First-principles data

* monoclinic HKP2S6 (C2/c): r2SCAN+rVV10 E_hull 52 meV/atom, cohesive energy 3.33 eV/atom, theoretical density 1.97 g cm⁻³
* tetragonal PdRuSb2Zr2 (I-42d): r²SCAN E_hull 0.0 meV/atom, cohesive energy 5.39 eV/atom, theoretical density 8.29 g cm⁻³, formation energy with SOC -0.912 eV/atom
* monoclinic CaGeO5Zr (C2/c): r²SCAN E_hull 13 meV/atom, cohesive energy 6.21 eV/atom, theoretical density 4.40 g cm⁻³
* orthorhombic B4TbW (Pbam): r²SCAN (remark: 4f levels left out) E_hull 0.0 meV/atom, theoretical density 10.04 g cm⁻³, formation energy with SOC -0.634 eV/atom
* rhombohedral Ce3NpRb3S8 (R-3m): r2SCAN+rVV10 E_hull 18 meV/atom, cohesive energy 5.07 eV/atom, theoretical density 4.18 g cm⁻³, formation energy with SOC -2.053 eV/atom
* orthorhombic AlBCaO4 (Ccc2): r²SCAN E_hull 10 meV/atom, cohesive energy 6.46 eV/atom, theoretical density 2.61 g cm⁻³
* monoclinic C6H10O3 (C2/c): r2SCAN+rVV10 E_hull 120 meV/atom, cohesive energy 4.57 eV/atom, theoretical density 1.47 g cm⁻³
* tetragonal NaO2Rb5Se (P4/mmm): r2SCAN+rVV10 E_hull 59 meV/atom, cohesive energy 2.69 eV/atom, theoretical density 3.13 g cm⁻³
* triclinic Ag2F8InSr (P-1): r²SCAN E_hull 52 meV/atom, cohesive energy 3.91 eV/atom, theoretical density 5.56 g cm⁻³
* rhombohedral BeCs2Rb2Sb2 (R-3m): r2SCAN+rVV10 E_hull 9 meV/atom, cohesive energy 2.31 eV/atom, theoretical density 3.49 g cm⁻³, formation energy with SOC -0.495 eV/atom
* trigonal F6SnSr (P312): r²SCAN E_hull 20 meV/atom, cohesive energy 4.61 eV/atom, theoretical density 3.89 g cm⁻³, formation energy with SOC -3.312 eV/atom
* monoclinic C12H8FeN4S2 (C2/c): r2SCAN+rVV10 E_hull 249 meV/atom, cohesive energy 5.21 eV/atom, theoretical density 1.79 g cm⁻³